r²SCAN run on La3Ag (Imm2) finished: g(EF) = 0.94 per eV per atom
r²SCAN run on La4FeGa (P-1) finished: largest sphere-integrated spin magnetic moment = 2.56 μ_B
r2SCAN with HSE06 band edges run on ferroelectric orthorhombic zirconia, Be on the Zr site, in the growth limit that most favours this defect (remark: further charges may be stable) finished: energy of formation for net charge 0 with the electron chemical potential at the VBM = 4.10 eV, energy of formation for net charge -1 with the electron chemical potential at the VBM = 6.04 eV, energy of formation for net charge -2 with the electron chemical potential at the VBM = 7.11 eV
HSE run on BaGa(BO3)F2 (P63/m), H interstitial finished: transition level (+1/-1) above Ev = 4.83 eV, transition level (+1/-1) below Ec = 2.38 eV
r²SCAN run on LaNbSn3 (P63/mmc) finished: color coordinate L* = 79, a* value = -2, colour coordinate b* = -4, CIELAB chroma = 4
r²SCAN run on SnRuIrO6 (P42nm) finished: average Bader volume per Sn atom = 9.9 Å^3, average Bader volume per Ru atom = 10.9 Å^3, average Bader volume per Ir atom = 12.2 Å^3, average Bader volume per O atom = 11.2 Å^3
LAK run on OsGa2 (Fddd), (001)-oriented surface, film thickness 6.5 Å finished: computed bandgap = 0.00 eV
r2SCAN+rVV10 run on amorphous 33.3In2O3–40SiO2–26.7ZnO (mol%) (remark: a learned potential made the glass; this method failed its lab check; its conductivities tend to be low) finished: κAF(300 K) = 0.643 W m⁻¹ K⁻¹, heat diffusivity at 300 K = 0.276 mm²/s
HSE run on aluminum nitride (AlN), defect pair of Y on the Al site and Ti on the Al site (remark: shallow levels aren't counted) finished: maximum stable defect charge q = 1 e, min. stable charge state = -1 e
r2SCAN+U run on MgCr3(SO4)6 (R3) finished: fully spin-polarised energy range at the top of the valence band = 0.59 eV, energy separation between the spin-up and spin-down conduction band minima = 2.48 eV
HSE run on double perovskite Ba2CaIrO6, species: O2, start: crystal finished: O2 release energy = 3.01 eV per molecule, mass loss as O2 in the first decomposition step = 4.4 %
HSE06+D3(BJ) run on BiSbS2Te (P2/m) (remark: doubtful: the cell and its end members may not have kept one structure) finished: alloy formation enthalpy from the R-3m parent compounds Bi2S2Te and Sb2S2Te = -0.455 meV/atom
r²SCAN run on Y(CN2)F (P21/m), temp. 600 K finished: lattice thermal conductivity κL of an individual 100 nm crystallite along the a axis = 3.0 W m⁻¹ K⁻¹, single-grain lattice thermal conductivity κl (b axis, 100 nm grain) = 3.1 W m⁻¹ K⁻¹, lattice thermal conductivity κL of an individual 100 nm crystallite along the c axis = 2.4 W m⁻¹ K⁻¹
r2SCAN+rVV10 run on Sr2Mg12Pd7 (P-6) finished: atomic volume = 20.2 Å³/atom
r2SCAN+rVV10 run on amorphous Zn80Sn12Hf8 oxide (remark: a learned potential made the glass; this method failed its lab check; its conductivities tend to be low) finished: Allen–Feldman thermal conductivity κAF at T = 100 K = 0.460 W m⁻¹ K⁻¹, Allen–Feldman thermal conductivity κAF at T = 150 K = 0.592 W m⁻¹ K⁻¹, Allen–Feldman thermal conductivity κAF at T = 200 K = 0.682 W m⁻¹ K⁻¹, Allen–Feldman thermal conductivity κAF at T = 250 K = 0.743 W m⁻¹ K⁻¹, Allen–Feldman thermal conductivity κAF at T = 400 K = 0.836 W m⁻¹ K⁻¹, Allen–Feldman thermal conductivity κAF at T = 500 K = 0.863 W m⁻¹ K⁻¹
GGA-PBEsol run on KBa2O6I (R-3), +0.8% uniaxial strain along [11-20] finished: atomic volume = 16.1 Å³/atom
r²SCAN run on Sc6Sn2O (P-3m1) finished: modulus of rigidity = 49 GPa, Young's modulus of elasticity = 124 GPa
r2SCAN+U run on Mg2Mn(PO4)2 (P21/c) finished: compression modulus = 76 GPa
HSE run on TlSb4F13 (I-4) finished: computed bandgap = 6.03 eV
HISS run on KInSbH (R3m) finished: computed bandgap = 1.74 eV
PET-OMAD-S (machine-learned potential) run on Cu2GeSeTe2 (Cm) finished: atomic volume = 24.6 Å³/atom
r²SCAN run on ZrTa2Nb (P4/mmm) finished: real dielectric function ε1(633 nm) = -8.5, dielectric loss factor ε″ at 633 nm wavelength = 15
r2SCAN+U run on Cs2MnF5 (P4/mmm), temp. 300 K finished: third-order force as a percentage of the second-order force for classical thermal displacements = 22, percent 4-phonon contribution to τ⁻¹ of heat-carrying phonons = 18, percentage of lattice thermal conductivity from wave-like tunnelling = 12
RPBE run on La2Ga2Te (R-3m), (01-15)-oriented surface finished: RPBE E_ads(N2, molecular) = -0.33 eV